Simulation summary

PET-MAD-S 1.6 (machine-learned potential) predicts that Sr4Zn3Si in Pmm2 has a bulk modulus of 29 GPa.

r2SCAN+rVV10 gives monoclinic Ag<sub>2</sub>In<sub>2</sub>TeS<sub>3</sub> in C2 a bulk modulus of 55 GPa.

DFT-PBEsol gives orthorhombic TiNbRh<sub>6</sub>Ga<sub>4</sub> in Cmmm a bulk modulus of 221 GPa.

r2SCAN+U predicts that orthorhombic MnSbO<sub>4</sub> in Pbcn has a bulk modulus of 168 GPa.

r2SCAN+rVV10 gives rhombohedral CrSn<sub>24</sub>Ge<sub>7</sub>Te<sub>32</sub> in R3m a bulk modulus of 36 GPa.

PET-OMat-S (machine-learned potential) gives trigonal RbNaPb<sub>2</sub>Sb<sub>2</sub> in P3m1 a bulk modulus of 16 GPa.

DFT-r2SCAN gives orthorhombic KTiTaO<sub>5</sub> in Pnma a bulk modulus of 79 GPa.

DFT-PBEsol predicts that TiV2 in I4/mmm has a bulk modulus of 158 GPa.

DFT-r2SCAN gives orthorhombic Cu<sub>2</sub>PtI<sub>3</sub> in Imm2 a bulk modulus of 49 GPa.

DFT-PBEsol predicts that cubic Au<sub>3</sub>NbSe<sub>4</sub> in P-43m has a bulk modulus of 36 GPa.

DFT-PBEsol predicts that cubic LiCa<sub>4</sub>Ga<sub>3</sub>N<sub>6</sub> in Im-3m has a bulk modulus of 68 GPa.

DFT-r2SCAN predicts that tetragonal AgAu<sub>5</sub>Zn in P4/mmm has a bulk modulus of 124 GPa.

SevenNet-l3i5 (machine-learned potential) predicts that Ta4V3 in P6/mmm has a bulk modulus of 180 GPa.

DFT-r2SCAN predicts that La2Co3As4 in P-4m2 has a bulk modulus of 105 GPa.

r2SCAN+rVV10 predicts that orthorhombic C<sub>4</sub>N<sub>6</sub> in Cmce has a bulk modulus of 12 GPa.

DFT-r2SCAN predicts that Sr3RuN3 in Cmcm has a bulk modulus of 79 GPa.